MgZr3 (space group Cmcm)
functional: r2SCAN
net magnetic moment: 0.00 μB per formula unit

Mg3Fe3O8 (space group C2/m)
functional: r2SCAN+U
remark: the magnetic order is undecided
net magnetic moment: 14.0 μB per formula unit

lithium hydride (LiH) (space group Fm-3m)
functional: PBE
net magnetic moment: 0.00 μB per formula unit

tungsten chromium platinum nitride (WCr₂PtN) (space group P4/mmm)
functional: HSE06
net magnetic moment: 0.00 μB per formula unit

lithium yttrium chloride (Li₄YCl₅) (space group P6₃/mmc)
functional: r2SCAN
net magnetic moment: 0.00 μB per formula unit

Mn3WO6 (space group R-3)
functional: LDA+U+SOC
remark: not the ground state
net magnetic moment: 14.99 μB per formula unit

rhodium antimonide (RhSb) (space group P6₃/mmc)
functional: r2SCAN
net magnetic moment: 0.00 μB per formula unit

barium lutetium fluoride (BaLu₂F₈) (space group C2)
functional: PBE0
net magnetic moment: 0.00 μB per formula unit

common salt (NaCl) (space group P-1)
functional: r2SCAN
net magnetic moment: 0.00 μB per formula unit

chromium rhodium germanide (CrRhGe) (space group P-62m)
functional: r2SCAN
net magnetic moment: 1.3 μB per formula unit

Mg₆As₃P (space group P4₂/nmc)
functional: r2SCAN+rVV10
net magnetic moment: 0.00 μB per formula unit

samarium aluminum oxide (Sm₃AlO₆) (space group Cmc2₁)
functional: r2SCAN+rVV10
remark: 4f moments left out
net magnetic moment: 0.00 μB per formula unit